Computed values

Pt2BaGe2 (C2/c, #15); r2SCAN; magnitude of the Ge quadrupole coupling constant: 45.6 MHz; highest nuclear quadrupole resonance frequency of germanium: 7.30 MHz
Ni5Lu3O12 (Ia-3d, #230); r2SCAN+U; magnitude of the O quadrupole coupling constant: 5.44 MHz; highest nuclear quadrupole resonance frequency of oxygen: 1.53 MHz
CsIClF (R3m); r2SCAN+rVV10; magnitude of the I quadrupole coupling constant: 3151 MHz; highest nuclear quadrupole resonance frequency of iodine: 945 MHz; Cl-site V_zz: 20.8 ×10²¹ V/m²; quadrupole asymmetry parameter for chlorine: 0.00; magnitude of the Cl quadrupole coupling constant: 41.1 MHz; highest nuclear quadrupole resonance frequency of chlorine: 20.6 MHz
Bi2CuSe4O12 (P21/c, #14); r2SCAN+U; magnitude of the Cu quadrupole coupling constant: 49.0 MHz; highest nuclear quadrupole resonance frequency of copper: 24.6 MHz